First-principles data

r2SCAN+rVV10 run on C16H12MnN2O4 [P-1] finished: G-modulus = 11.3 GPa, modulus of elasticity = 30.0 GPa, Poisson's ratio ν = 0.32, ρ = 1.78 g/cm3, bulk modulus (K) = 20.1 GPa, universal anisotropy factor A_U = 7.4
r2SCAN+U run on NaVO2 [C2/m] finished: G-modulus = 83.3 GPa, modulus of elasticity = 205 GPa, Poisson's ratio ν = 0.23, ρ = 4.21 g/cm3, bulk modulus (K) = 125 GPa, universal anisotropy factor A_U = 0.31
DFT-r2SCAN run on La8PdZn2 [C2/m] finished: G-modulus = 12.5 GPa, modulus of elasticity = 33.6 GPa, Poisson's ratio ν = 0.35, ρ = 6.62 g/cm3, bulk modulus (K) = 36.7 GPa, universal anisotropy factor A_U = 1.0
DFT-r2SCAN run on MoO3 [Cmcm] finished: G-modulus = 49.7 GPa, modulus of elasticity = 128 GPa, Poisson's ratio ν = 0.29, ρ = 4.18 g/cm3, bulk modulus (K) = 93.0 GPa, universal anisotropy factor A_U = 1.1 [measured: MoO3 (molybdite, Pnma): density = 4.709 g/cm³ (X-ray density)]
DFT-r2SCAN run on O6RuSiY [P-31c] finished: G-modulus = 87 GPa, modulus of elasticity = 225 GPa
DFT-r2SCAN run on InRu2Zr [Fm-3m] finished: G-modulus = 79.6 GPa, modulus of elasticity = 210 GPa, Poisson's ratio ν = 0.32, ρ = 10.1 g/cm3, bulk modulus (K) = 190 GPa, universal anisotropy factor A_U = 0.09
DFT-r2SCAN run on Th6Mg23 [Fm-3m] finished: G-modulus = 29.2 GPa, modulus of elasticity = 72.4 GPa, Poisson's ratio ν = 0.24, ρ = 4.44 g/cm3, bulk modulus (K) = 46.4 GPa, universal anisotropy factor A_U = 0.40
DFT-r2SCAN run on LaNi9Si4 [I4/mcm] finished: G-modulus = 69.9 GPa, modulus of elasticity = 187 GPa, Poisson's ratio ν = 0.34, ρ = 7.50 g/cm3, bulk modulus (K) = 193 GPa, universal anisotropy factor A_U = 0.30
DFT-r2SCAN run on Ca3La2Ru2 [C2/m] finished: G-modulus = 16.2 GPa, modulus of elasticity = 41.2 GPa, Poisson's ratio ν = 0.28, ρ = 4.73 g/cm3, bulk modulus (K) = 29.4 GPa, universal anisotropy factor A_U = 0.41
DFT-r2SCAN run on InLa7 [Fm-3m] finished: G-modulus = 14.5 GPa, modulus of elasticity = 37.4 GPa, Poisson's ratio ν = 0.29, ρ = 6.61 g/cm3, bulk modulus (K) = 29.0 GPa, universal anisotropy factor A_U = 2.3
DFT-r2SCAN run on Sc6AuZn5 [Cmmm] finished: G-modulus = 49.5 GPa, modulus of elasticity = 125 GPa, Poisson's ratio ν = 0.26, ρ = 5.90 g/cm3, bulk modulus (K) = 87.3 GPa, universal anisotropy factor A_U = 1.2
DFT-r2SCAN run on AuBiCaCeO6 [Pm] finished: G-modulus = 36 GPa, modulus of elasticity = 95 GPa
r2SCAN+rVV10 run on Pt5Te6 [R-3m] finished: G-modulus = 32 GPa, modulus of elasticity = 82 GPa
DFT-r2SCAN run on CdO [P4_2/mnm] finished: G-modulus = 12.0 GPa, modulus of elasticity = 34.6 GPa, Poisson's ratio ν = 0.44, ρ = 6.28 g/cm3, bulk modulus (K) = 79.7 GPa, universal anisotropy factor A_U = 3.7 [measured: CdO (Fm-3m): bulk modulus = 140 GPa; CdO (rock-salt, Fm-3m): density = 8.15 g/cm³]
DFT-r2SCAN run on GeLaMgSi [I4_1/amd] finished: G-modulus = 55.3 GPa, modulus of elasticity = 132 GPa, Poisson's ratio ν = 0.20, ρ = 4.96 g/cm3, bulk modulus (K) = 72.1 GPa, universal anisotropy factor A_U = 0.06
r2SCAN+U run on hexagonal FeO3Y [P6_3cm] finished: G-modulus = 76 GPa, modulus of elasticity = 198 GPa
DFT-r2SCAN run on Ag3NSeO3 [R3c] finished: G-modulus = 10.6 GPa, modulus of elasticity = 29.9 GPa, Poisson's ratio ν = 0.41, ρ = 6.46 g/cm3, bulk modulus (K) = 53.7 GPa, universal anisotropy factor A_U = 2.9
DFT-r2SCAN run on α-ThSi2-type Ge2La finished: G-modulus = 18 GPa, modulus of elasticity = 49 GPa
r2SCAN+U run on O12Sr4TaTi3 [Im-3m] finished: G-modulus = 114 GPa, modulus of elasticity = 285 GPa, Poisson's ratio ν = 0.24, ρ = 5.85 g/cm3, bulk modulus (K) = 185 GPa, universal anisotropy factor A_U = 0.03
DFT-r2SCAN run on C5Mo2Ta5 [I4/mmm] finished: G-modulus = 184.3 GPa, modulus of elasticity = 462 GPa
DFT-r2SCAN run on La4MnOS6 [P6_3mc] finished: G-modulus = 29.7 GPa, modulus of elasticity = 78.6 GPa, Poisson's ratio ν = 0.32, ρ = 5.06 g/cm3, bulk modulus (K) = 73.2 GPa, universal anisotropy factor A_U = 0.23
r2SCAN+rVV10 run on GaSiS3 [P-31m] finished: G-modulus = 21.1 GPa, modulus of elasticity = 53.9 GPa, Poisson's ratio ν = 0.28, ρ = 3.23 g/cm3, bulk modulus (K) = 28.5 GPa, universal anisotropy factor A_U = 11
DFT-r2SCAN run on CoGa2Nb5 [I4/mcm] finished: G-modulus = 69 GPa, modulus of elasticity = 182 GPa
DFT-r2SCAN run on B2O6ScY [R-3] finished: G-modulus = 70.2 GPa, modulus of elasticity = 184 GPa, Poisson's ratio ν = 0.31, ρ = 3.83 g/cm3, bulk modulus (K) = 155 GPa, universal anisotropy factor A_U = 1.0
DFT-r2SCAN run on Hf2NiGa3 [R-3m] finished: G-modulus = 92 GPa, modulus of elasticity = 227 GPa
DFT-r2SCAN run on Ge2MnSc2 [C2/m] finished: G-modulus = 65.4 GPa, modulus of elasticity = 159 GPa, Poisson's ratio ν = 0.22, ρ = 5.31 g/cm3, bulk modulus (K) = 93.8 GPa, universal anisotropy factor A_U = 0.09
r2SCAN+rVV10 run on Rb2AgPS4 [P-1] finished: G-modulus = 10.0 GPa, modulus of elasticity = 26.0 GPa, Poisson's ratio ν = 0.31, ρ = 3.41 g/cm3, bulk modulus (K) = 21.6 GPa, universal anisotropy factor A_U = 1.5
r2SCAN+rVV10 run on AgBa2NZn [P2_1/m] finished: G-modulus = 10.3 GPa, modulus of elasticity = 27.7 GPa, Poisson's ratio ν = 0.35, ρ = 5.69 g/cm3, bulk modulus (K) = 29.6 GPa
DFT-r2SCAN run on Ga3Pt2SnSr2 [Cm] finished: G-modulus = 31.3 GPa, modulus of elasticity = 80.5 GPa, Poisson's ratio ν = 0.29, ρ = 8.26 g/cm3, bulk modulus (K) = 58.9 GPa, universal anisotropy factor A_U = 0.89
r2SCAN+U run on KNiO2 [I-42d] finished: G-modulus = 26 GPa, modulus of elasticity = 69 GPa
DFT-r2SCAN run on Ca5Co2N6 [C2/c] finished: G-modulus = 49.4 GPa, modulus of elasticity = 127 GPa, Poisson's ratio ν = 0.28, ρ = 3.58 g/cm3, bulk modulus (K) = 96.2 GPa, universal anisotropy factor A_U = 0.43
DFT-r2SCAN run on Mg8NiZn2 [C2/m] finished: G-modulus = 28.3 GPa, modulus of elasticity = 71.6 GPa, Poisson's ratio ν = 0.26, ρ = 3.04 g/cm3, bulk modulus (K) = 50.1 GPa, universal anisotropy factor A_U = 0.76